DFT results

TaNb₂Pt₃ (space group P4/mmm) / PBEsol+DMFT / Sommerfeld constant: 8.196 mJ/(mol K²)
ScZrPt₄Si₂ (space group Amm2) / r2SCAN / energy above the ground-state hull: 0.0 meV atom⁻¹ / atomization energy per atom: 6.40 eV/atom / electronic density of states at the Fermi level N(E_F): 0.29 per eV per atom / Sommerfeld constant without mass enhancement: 5.44 mJ/(mol K²) / mass per unit volume: 12.63 g/cm3 / formation energy per atom including spin-orbit coupling: -1.161 eV/atom
HfNbMn₂ (space group P4/mmm) / PBEsol+DMFT / Sommerfeld constant: 12.604 mJ/(mol K²)
PdPtAuIn (space group Pmmm) / r2SCAN / energy above the ground-state hull: 0.0 meV atom⁻¹ / atomization energy per atom: 4.33 eV/atom / electronic density of states at the Fermi level N(E_F): 0.16 per eV per atom / Sommerfeld constant without mass enhancement: 1.48 mJ/(mol K²) / mass per unit volume: 15.27 g/cm3 / formation energy per atom including spin-orbit coupling: -0.424 eV/atom
Sr₃PtAu (space group Cmmm) / r2SCAN / energy above the ground-state hull: 104 meV atom⁻¹ / atomization energy per atom: 3.55 eV/atom / electronic density of states at the Fermi level N(E_F): 0.38 per eV per atom / Sommerfeld constant without mass enhancement: 4.50 mJ/(mol K²) / mass per unit volume: 6.39 g/cm3 / formation energy per atom including spin-orbit coupling: -0.618 eV/atom
Ta2W2Mo (space group I4mm), +1% uniaxial strain along [100] / PBEsol+DMFT / Sommerfeld constant: 5.815 mJ/(mol K²)
Ba3CoSb2O9 (space group P-3m1) / r²SCAN+U / S_vib at 50 K: 24 J/(mol K) / S_vib at 100 K: 96 J/(mol K) / S_vib at 200 K: 240 J/(mol K) / S_vib at 298 K: 356 J/(mol K) / S_vib at 600 K: 590 J/(mol K) / S_vib at 1000 K: 774 J/(mol K)
LaAuAs (space group Cm) / r2SCAN / energy above the ground-state hull: 110 meV atom⁻¹ / atomization energy per atom: 4.52 eV/atom / electronic density of states at the Fermi level N(E_F): 0.46 per eV per atom / Sommerfeld constant without mass enhancement: 3.24 mJ/(mol K²) / mass per unit volume: 9.37 g/cm3 / formation energy per atom including spin-orbit coupling: -1.133 eV/atom